Crystal	Space group	Theory	Result
Y4SiAsSe2	P2/m	r²SCAN	average Bader volume per Y atom 16.0 Å³; average Bader volume per Si atom 33.9 Å³; average Bader volume per As atom 33.3 Å³; average Bader volume per Se atom 33.0 Å³
BaCuVTe3	Cmcm	r2SCAN+rVV10	average Bader volume per Ba atom 27.3 Å³; average Bader volume per Cu atom 14.8 Å³; average Bader volume per V atom 12.8 Å³; average Bader volume per Te atom 36.7 Å³
FeNi14Ir	Amm2	r²SCAN	average Bader volume per Fe atom 9.7 Å³; average Bader volume per Ni atom 10.7 Å³; average Bader volume per Ir atom 15.9 Å³
Co5Zn2SiB2	P4/mbm	r²SCAN	average Bader volume per Co atom 10.6 Å³; average Bader volume per Zn atom 10.1 Å³; average Bader volume per Si atom 10.6 Å³; average Bader volume per B atom 7.1 Å³